Crystal; Space group; Case; Theory; Remark; Result
Ir4Ga3Ge; P4/mmm; -; GGA-PBEsol; without LO-TO splitting; highest phonon wavenumber at q = 0 (without LO–TO splitting) 259 1/cm
KCu4P3; R-3m, no. 166; -; GGA-PBEsol; -; DOS within ~0.2 eV of EF 0.447 states/eV per atom
V2WO6; P4_2/mnm, no. 136; -; r2SCAN+U; -; "vibrational contribution to the free energy at 50 K 71 meV per atom; vibrational contribution to the free energy at 100 K 70 meV per atom; vibrational contribution to the free energy at 200 K 63 meV per atom; vibrational contribution to the free energy at 298 K 48 meV per atom; vibrational contribution to the free energy at 600 K -30 meV per atom; vibrational contribution to the free energy at 1000 K -189 meV per atom"
Ni6Zn5Ge; Cmmm; -; r²SCAN; -; "unscreened plasma frequency 5.71 eV; √⟨v_F²⟩ 5.23 ×10⁵ m/s; electrical resistivity times electron MFP 8.81 ×10⁻¹⁶ Ω m²; ωp,min 4.50 eV; maximum plasma energy ħω_p 6.33 eV; electrical resistivity times electron mean free path (ρ·λ) for transport along the best axis 7.23 ×10⁻¹⁶ Ω m²"
RbK2Cu3As2; R-3m, no. 166; -; r2SCAN+D4; -; "orientationally averaged electronic relative permittivity εr,∞ 7.064; n∞ (orientational average) 2.658"
Ga5P2As2Sb; Imm2; on the lattice of Al5P2As2Sb; DFT-LDA; -; computed Eg^dir 0.373 eV
HfZrO4; Pc, no. 7; La_{Zr}-W_{Hf}, an ordered alloy; HSE; "some electrons of La_Zr–W_Hf(-4) may be the host's own; some electrons of W_Hf(-3) may be the host's own"; binding energy of the complex ((La_{Zr}–W_{Hf})^{4-} from La_{Zr}^{-} + W_{Hf}^{3-}, > 0 is attractive) -0.06 eV
BaBOF3; P2_1/c, no. 14; at 300 K; r²SCAN; -; "median velocity of phonons carrying heat along the best-conducting direction 2.1 km s⁻¹; median lifetime of heat-carrying phonons along the direction of highest thermal conductivity 1.5 ps"
(111)-oriented double perovskite Ba2CaOsO6 surface; -; terminated by a half-occupied layer of Ca over Ba; r²SCAN; -; magnetic moment within the atomic spheres of the uppermost Os atoms 0.77 μB
Rb3ZnB5O10; P2_1/c, no. 14; -; r²SCAN; -; hole mass along the b-axis 14 m0
TiNi2Si2; I4/mmm; -; r²SCAN; -; compression modulus 178 GPa
Cu2MnGeS4; Pmn21; -; r2SCAN and PBEsol+U; -; "maximum thickness-shear electromechanical coupling coefficient k² 0.6 %; maximum effective transverse piezoelectric stress constant of a clamped thin film 0.22 C m⁻²; largest piezoelectric energy harvesting (PEH) figure of merit 0.5 GPa"
Sc4AsPTe2; P2/m, no. 10; -; r²SCAN; -; volume 22.4 Å^3/atom
Hf3Tc2In; P4/mmm, no. 123; -; r²SCAN; -; ρλ figure of merit along the worst transport axis 36.6 ×10⁻¹⁶ Ω m²
InSiTe3; R-3, no. 148; -; r2SCAN+rVV10; -; volume 31.3 Å^3/atom
ZrLiAg; P4/nmm, no. 129; -; r2SCAN+SOC; -; heat of formation 0.01 eV atom⁻¹
Zr3Ru3Ge2Si; P-62m, no. 189; -; r²SCAN; -; "mean atoms-in-molecules (AIM) basin volume for Zr 13.3 Å³; mean atoms-in-molecules (AIM) basin volume for Ru 18.8 Å³; mean atoms-in-molecules (AIM) basin volume for Ge 18.8 Å³; mean atoms-in-molecules (AIM) basin volume for Si 12.2 Å³"
AgTe; C2/m; -; r2SCAN+rVV10; -; "principal component of the electric field gradient at the silver site 4.32 ×10²¹ V/m²; EFG asymmetry (Ag) 0.81; principal component of the electric field gradient at the tellurium site 38.4 ×10²¹ V/m²; EFG asymmetry (Te) 0.24"
(100)-oriented Ca4BiTe2Br surface; I4/mmm, no. 139; 9.4 Å film; HISS+SOC; -; surface ionisation energy 3.97 eV
Ti6VGa; Amm2, no. 38; -; r²SCAN; -; compression modulus 110 GPa
CaMg2H6; P4/mmm, no. 123; -; DFT-LDA; -; "lowest optical-branch frequency at the BZ center (negative for an imaginary mode) 168.0 1/cm; orientationally averaged electronic relative permittivity εr,∞ 4.150; n∞ (orientational average) 2.037; birefringence n∥ − n⊥ relative to the optic axis -0.164"
Mn2RhGe; F-43m, no. 216; -; r²SCAN; -; "R at λ = 450 nm 43 %; R at λ = 550 nm 43 %; R at λ = 633 nm 45 %; R at λ = 650 nm 47 %"
DyZnGa; P63/mmc; -; r²SCAN; -; "width of the photon-energy range with hyperbolic dispersion 0.08 eV; average interband contribution to Im(ε) in the 800–2500 nm range 35"
(11-20)-oriented Mg2YCu2Ge2 surface; R-3m, no. 166; 8.4 Å film; HSE; -; work function Φ 3.81 eV
ZnSnP14; Pnma; -1.5% uniaxial strain along [010]; GGA-PBEsol; -; volume 19.2 Å^3/atom
HgZn4Se5; R3m, no. 160; -; r2SCAN+rVV10; -; "density ρ 6.02 g/cm3; E_compound − E_competing phases 24 meV per atom; cohesive energy of the solid 2.79 eV atom⁻¹"
breathing pyrochlore CuGaCr4S8; -; at 600 K; r²SCAN; -; "wavenumber below which vibrational modes carry 50% of the heat current 51 1/cm; wavenumber below which vibrational modes carry 90% of the heat current 137 1/cm"
In2Ga3NAs4; R3m, no. 160; +2% biaxial strain in the (0001) plane; PET-OMat-S (machine-learned potential); -; lowest optical-branch frequency at the BZ center (negative for an imaginary mode) 33.94 1/cm
CaAuSn; Imm2, no. 44; -; PBEsol + spin-orbit coupling; -; "free-carrier plasma frequency 3.4 eV; RMS Fermi speed 0.59 ×10⁶ m/s; Fermi-level density of states g(EF) summed over spin 0.30 per eV per atom; electron-phonon coupling strength 0.27; transport e-ph coupling strength (λtr) 0.28; phonon energy ħω where cumulative λtr(ω) reaches λtr/2 8.3 meV"
Y5Ni2; C2/c, no. 15; -; r²SCAN; -; C46 -2.4 GPa
Zn9In3Ga2; Immm; -; r²SCAN; -; "bare conduction-electron plasma energy Ep 8.61 eV; lowest of the three principal unscreened plasma energies 7.79 eV; lowest bulk plasmon energy 12.03 eV; plasmonic quality factor −ε1/ε2 at 633 nm 2.3; percentage of solar radiation absorbed by an opaque slab 11 %; visible light transmission (VLT) through a 10 nm film 13 %"
Fe6GaSn; P4/mmm, no. 123; -; GGA-PBEsol; -; magnetic moment per atom 1.51 μ_B/atom